[r2SCAN+D3] Ge38Se62 glass (remark: a learned potential made the glass): theoretical electronic band gap ignoring tail states = 1.587 eV
[r2SCAN+D3] Ga7Si16Se63.9S13.1 glass (remark: a learned potential made the glass): theoretical electronic band gap ignoring tail states = 1.602 eV
[DFT-HSE06] Ge38Te62 glass (remark: a learned potential made the glass): theoretical electronic band gap ignoring tail states = 1.163 eV
[r2SCAN+D3] Si19As33Te48 glass (remark: a learned potential made the glass): theoretical electronic band gap ignoring tail states = 1.174 eV
[DFT-HSE06] amorphous Si19Sb6Te51.8Se23.2 (remark: a learned potential made the glass): theoretical electronic band gap ignoring tail states = 1.717 eV